DFT results

With DFT-r2SCAN, we obtain for Ba4Cu7Ge3P13 (R3c, no. 161) a volume of the conventional unit cell (hexagonal axes, 162 atoms) of 3109 Å³ and a volume per atom of 19.19 Å³.

With PET-OMAD-S (machine-learned potential), we obtain for GaAlS3 (Cm) a volume of the conventional unit cell of 376.4 Å³ and a number of atoms in the cell of 20.

With MACE-MPA-0 (machine-learned potential), we obtain for Y3Ni2CuAl3 (P-62m) a volume of the conventional unit cell of 167.1 Å³ and a number of formula units Z of 1.

With vdW-DF2, we obtain for MnAlGe (manganese aluminum germanide) (I4mm, no. 107) a volume of the conventional unit cell (Z = 2) of 85.28 Å³ and a volume per atom of 14.21 Å³.